Simulation summary

DFT-PBEsol predicts that CuMo$_2$Ti$_3$ in No. 123 has a c-axis resistivity–mean free path product of 12.06 10⁻¹⁶ Ω m².

DFT (r2SCAN) gives ZnPt$_2$ScLa in No. 119 a c-axis resistivity–mean free path product of 18.42 10⁻¹⁶ Ω m².